Task: estimate the r2SCAN+rVV10 result for Ni(111) on top of rock salt-structured BaO(001) (remark: this method failed a lab check: a work of adhesion's change between two substrates).
Answer: work of separation 1.02 J/m², work of adhesion (at most twice the metal's surface energy) 1.02 J/m² and contact angle 126 degrees

Q: What does r2SCAN+rVV10 give for Ta2O5(100) [C2/c]/MgCN2(01-12) [R-3m]?
A: The work of separation is 1.01 J/m², the shortest distance across is 2.10 Å and the interface dipole is 0.52 eV.

Q: What does r2SCAN+rVV10 give for TaC(100) [Fm-3m]/BaPd(010) [Cmcm]?
A: The work of separation is 0.92 J/m², the shortest distance across is 3.03 Å and the contact potential is 1.42 eV.

Q: What does r2SCAN+rVV10 give for Co2B(101) [I4/mcm]/Mn2Au(103) [I4/mmm]?
A: The work of separation is 3.53 J/m², the shortest distance across is 2.26 Å and the contact potential is 0.02 eV.

Q: What does r2SCAN+rVV10 give for Fm-3m Pt(110) on Pmmn Cu3Ge(001)?
A: The work of separation is 3.87 J/m², the shortest distance across is 2.34 Å and the contact potential is 0.752 eV.

Q: What does r2SCAN+rVV10 give for Pd(111) on top of HfO2(110) (polar orthorhombic hafnia type) (remark: this method failed a lab check: a work of adhesion's change between two substrates)?
A: The work of separation is 1.68 J/m², the work of adhesion (at most twice the metal's surface energy) is 1.68 J/m² and the contact angle is 96.4 degrees.

Q: What does r2SCAN+rVV10 give for F-43m CdS(111)A on P-3m1 Ge2Sb2Te5(0001)?
A: The work of separation is 0.37 J/m², the shortest distance across is 3.14 Å and the interface dipole is 0.50 eV.

Q: What does r2SCAN+rVV10 give for SrSn(010) [Cmcm]/RhTe(10-10) [P63/mmc]?
A: The work of separation is 1.05 J/m², the shortest distance across is 3.13 Å and the contact potential is -2.67 eV.

Q: What does r2SCAN+rVV10 give for NiSi(111) [Pnma]/NdSe(100) [Fm-3m]?
A: The work of separation is 2.06 J/m², the shortest distance across is 2.39 Å and the contact potential is 2.02 eV.

Task: estimate the r2SCAN+rVV10 result for Ag2BaGeS4(100) [I-42m]/Ge(111) [Fd-3m].
Answer: work of separation 1.23 J/m², shortest distance across 2.31 Å and interface dipole -0.182 eV

Task: estimate the r2SCAN+rVV10 result for Cmmm Ta5B6(111) on P63/mmc SrCuAs(10-10) (remark: this method failed a lab check: work of separation).
Answer: work of separation 2.00 J/m²

Q: What does r2SCAN+rVV10 give for Im-3m Nb(100) on Cmcm CrB(010)?
A: The work of separation is 5.16 J/m², the shortest distance across is 2.42 Å and the contact potential is -0.50 eV.

Task: estimate the r2SCAN+rVV10 result for Cr2AlC(0001) [P63/mmc]/BiF3(100) [Pnma] (remark: this method failed a lab check: work of separation).
Answer: work of separation 2.15 J/m²

Task: estimate the r2SCAN+rVV10 result for HfO2(100) [Pca21]/Ca3SnO(100) [Pm-3m].
Answer: work of separation 1.28 J/m², shortest distance across 2.12 Å and interface dipole 2.34 eV

Q: What does r2SCAN+rVV10 give for Ir(111) on top of ThH2-structured Pt2Si(100)?
A: The work of separation is 3.91 J/m², the work of adhesion (at most twice the metal's surface energy) is 3.91 J/m², the contact angle is 70 degrees and the spacing is 2.12 Å.

Q: What does r2SCAN+rVV10 give for Ge(110) [Fd-3m]/MgTe2(110) [Pa-3]?
A: The work of separation is 1.20 J/m², the shortest distance across is 2.63 Å and the interface dipole is 0.515 eV.